Simulation summary

MgAl (Cmcm, no. 63) | DFT-PBEsol | unit-cell volume: 154.2 Å³ | number of atoms in the cell: 8
Ta2Nb5 (R-3m) | DFT-PBEsol | unit-cell volume (hexagonal axes, 21 atoms): 368.9 Å³
Cs4PuCl6 (Cmce, no. 64) | r2SCAN+U | unit-cell volume: 1698 Å³ | number of atoms in the cell: 44
Li4Pu3SbS8 (R-3m, no. 166) | DFT-r2SCAN | unit-cell volume (hexagonal axes): 1021 Å³ | number of atoms in the cell: 48
V4TeSe (Imma) | DFT (LDA) | unit-cell volume: 400.0 Å³ | number of formula units Z: 4 | volume per atom: 16.67 Å³
BaSrScAlPo5 (Cmc2_1, no. 36) | r2SCAN+rVV10 | unit-cell volume: 1280 Å³ | number of formula units Z: 4
Pd3GeSi2 (P2_1/c, no. 14) | DFT-r2SCAN | unit-cell volume (Z = 4): 365.5 Å³ | volume per atom: 15.23 Å³
GeRuO4 (Cmmm, no. 65) | DFT (LDA) | unit-cell volume: 117.0 Å³ | number of atoms in the cell: 12
HfGeN2 (R3m, no. 160) | rVV10 | unit-cell volume (hexagonal axes, 12 atoms): 165.2 Å³
CuAl5 (P4/mmm) | DFT-r2SCAN | unit-cell volume: 90.24 Å³ | number of atoms in the cell: 6
TaZnAl2 (I4/mmm, no. 139) | DFT-r2SCAN | unit-cell volume (Z = 2): 124.9 Å³ | volume per atom: 15.61 Å³
PdPt3Si4 (P-1, no. 2) | DFT-PBEsol | unit-cell volume: 236.7 Å³ | number of formula units Z: 2